When sulvanite Cu3NbSe4 is calculated with r²SCAN, the bulk over shear modulus is 1.54, the longitudinal sound speed is 3.61 km/s, the transverse sound speed is 2.13 km/s, the mean sound speed is 2.36 km/s, the Debye temperature is 248 K and the minimum lattice thermal conductivity is 0.55 W/(m K).

We ran rev-vdW-DF2 on C15 LuRh2 (space group No. 227) and found that its formation energy is -0.7 eV/atom.